compound & space group & method & result \\
\hline
orthorhombic Na3 O1 P1 S3 & Cmc2$_{1}$, #36 & r2SCAN & max. EO coefficient r$_{ij}$ 1.57 pm/V; maximum electro-optic figure of merit n³r 9.15 pm/V; maximum n³r/ε with ε along the applied field 1.07 pm/V \\
tetragonal Co3 Ta1 Ti2 & P4/mmm, #123 & r²SCAN+SOC & magnetic anisotropy energy density -1.98 MJ/m³; magnetic anisotropy energy (MAE) -0.34 meV per magnetic atom; net spin magnetization 0.52 T \\